With r²SCAN+U, we obtain for SrMnSeO6 [P312, No. 149] an electron effective mass in the ab plane of 2.1 m_e and an electron effective mass along c of 4.4 m_e.